Simulation summary

Within AM05, tetragonal Cr8Ir (I4/mmm) (-1.5% uniaxial strain parallel to [001]) is found to have a density of states within about 0.2 eV of the Fermi energy of 1.048 states/eV per atom.
cubic Tl3NbSe4 (I-43m) was studied in DFT-r2SCAN (remark: signs depend on the cell's orientation), where its NLO coefficient d14 equals 18.3 pm/V.
LaMoBO6 (P21/c) was studied in DFT-r2SCAN, where its total magnetic moment per atom equals 0.00 Bohr magnetons per atom.
a (11-1)-oriented monoclinic CaCoN3 surface (C2/m) (outermost layer N, subsurface N and CaCoN) was studied in DFT-r2SCAN, where its Co magnetic moment (topmost sites, within atomic spheres) equals 1.10 μB.
Within DFT-r2SCAN, orthorhombic MgZnO2 (Pmc21) (temp. 300 K) is found to have a cutoff frequency for 50% of the phonon heat transport of 77 cm-1 and a cutoff frequency for 90% of the phonon heat transport of 209 cm-1.
Electrons in Mg2Pt3O8 (C2/m) was studied in HSE06+SOC, where its peak thermoelectric power factor per relaxation time at 300 K equals 26 ×10¹⁰ W/(m K² s), its peak thermoelectric power factor per relaxation time at 600 K equals 43 ×10¹⁰ W/(m K² s) and its peak thermoelectric power factor per relaxation time at 900 K equals 47 ×10¹⁰ W/(m K² s).
monoclinic PdV2Se2S4 (C2/m) was studied in r²SCAN+rVV10, where its principal EFG component Vzz at the V site equals 2.86 ×10²¹ V/m², its electric field gradient asymmetry η at the vanadium nucleus equals 0.16, its magnitude of CQ(V) equals 3.60 MHz, its highest-frequency V NQR line equals 0.769 MHz, its principal EFG component Vzz at the Se site equals -15.3 ×10²¹ V/m² and its electric field gradient asymmetry η at the selenium nucleus equals 0.13.
Within DFT-r2SCAN, tetragonal Ba4NiO5 (P4/nmm) is found to have a frequency of the lowest-lying optic mode at the zone centre of 30 cm-1.
monoclinic CsHgInSe3 (C2/c) was studied in r²SCAN+rVV10, where its crystal density equals 5.72 g/cm^3, its formation energy with respect to competing phases equals 4 meV atom⁻¹ and its atomization energy per atom equals 2.88 eV/atom.
The (10-10) surface of FePt2 (P-62m) (12.7 Å film) was studied in DFT-HSE06, where its vacuum work function equals 4.92 eV.
Within r²SCAN+rVV10, monoclinic C13H15CuN3O5 (Pc) is found to have a total magnetic moment per atom of 0.00 Bohr magnetons per atom.
Within DFT-r2SCAN, trigonal Rb2Zr(AsO4)2 (P-3) is found to have a principal EFG component Vzz at the Rb site of -3.70 ×10²¹ V/m², an electric field gradient asymmetry η at the rubidium nucleus of 0.00, a magnitude of CQ(Rb) of 11.9 MHz, a highest-frequency Rb NQR line of 5.97 MHz, a principal EFG component Vzz at the Zr site of 0.34 ×10²¹ V/m² and an electric field gradient asymmetry η at the zirconium nucleus of 0.00.
rhombohedral Rb2MgMnBr6 (R-3m) was studied in r²SCAN+U+rVV10, where its average volume per atom equals 30.4 Å^3/atom.
Within DFT-r2SCAN, Nb7B4C4 (Immm) is found to have a one-dimensional rms displacement of Nb atoms at 0 K of 0.030 angstrom, a one-dimensional rms displacement of B atoms at 0 K of 0.053 angstrom and a one-dimensional rms displacement of C atoms at 0 K of 0.050 angstrom.
Within DFT-r2SCAN, tetragonal Lu2Cu2In (P4/mbm) is found to have a total magnetic moment per atom of 0.00 Bohr magnetons per atom.
Within BLYP+D3, cubic bismuth(III) fluoride is found to have a computed electronic band gap of 3.58 eV.
Within PET-MAD-S 1.6 (machine-learned potential), hexagonal Mg3Pt2AuGa3 (P-62m) (remark: doubtful: it relaxed to a cell whose proportions differ from the given one's by over 8%) is found to have a lowest ω_opt(Γ) (< 0 if imaginary) of 50.94 cm-1.
Within DFT-r2SCAN, cubic BaSrYSbO6 (F-43m) is found to have an energy above hull (E_hull) of 27 meV atom⁻¹, an atomization energy per atom of 5.68 eV/atom, a crystal density of 6.02 g/cm^3 and a DFT+SOC formation energy of -2.917 eV/atom.
orthorhombic Bi2O2(TeO3) (Aem2) was studied in r²SCAN+rVV10, where its bulk elastic modulus equals 54 GPa.
benjaminite (Ag3Bi7S12) was studied in DFT-HSE06, where its computed electronic band gap equals 1.13 eV.
Within r²SCAN+SOC, orthorhombic SrCu2GeSe4 (Ama2) (remark: The undoped crystal's own electrons and holes change the coefficient by 10 μV/K or more up to 10¹⁹ per cm³ at 900 K, and the second set's often at heavier doping and lower temperature too. Those values hang on the gap, and on giving electrons and holes the same relaxation time. r2SCAN usually makes a gap too narrow. HSE06 gives these bands a gap of 1.70 eV) is found to have a Seebeck coefficient α at 600 K without doping of -253 μV/K and a Seebeck coefficient α at 900 K without doping of -186 μV/K.
Conduction-band electrons in ordered inverse spinel dimagnesium titanate was studied in r²SCAN+SOC (remark: The electrons are so heavy that they may hop rather than move in bands, which the calculation assumes), where its S (300 K, doping 1e+18 cm⁻³) equals -716 μV/K, its S (300 K, doping 1e+19 cm⁻³) equals -518 μV/K, its S (300 K, doping 1e+20 cm⁻³) equals -322 μV/K and its S (300 K, doping 1e+21 cm⁻³) equals -144 μV/K.
Within DFT-r2SCAN, hexagonal MnZr3N5 (P63/mmc) is found to have a total magnetic moment per atom of 0.00 Bohr magnetons per atom.
Ba2InBi2F (P42/mcm) was studied in r²SCAN+rVV10, where its elastic shear modulus equals 16 GPa and its Young's modulus equals 42 GPa.